Simulation summary

When the copper gallium tin selenide CuGaSnSe4 in I-4 is calculated with HSE06, the cell volume V (Z = 2) is 355.9 Å³.
We ran r2SCAN on TlLi2AsO4 in I-42m and found that its unit cell volume (16 atoms) is 213.3 Å³ and its volume per atom is 13.33 Å³.
We ran rVV10 on the magnesium actinium tin bromide MgAcSnBr in R-3m and found that its conventional cell volume (hexagonal axes, 24 atoms) is 799.9 Å³.
We ran AM05 on GaInB2N4 in Amm2 and found that its unit cell volume is 146.9 Å³, its number of formula units Z is 2 and its volume per atom is 9.182 Å³.